Calculations on Mg₆O₅S (space group P2/m, no. 10) with PBEsol yield a unit cell volume of 128.1 Å³, a number of atoms in the cell of 12 and a volume per atom of 10.67 Å³. With r²SCAN, we obtain for Ca2AuP (space group Fm-3m) a unit cell volume of 361.7 Å³, a number of formula units Z of 4 and a volume per atom of 22.61 Å³.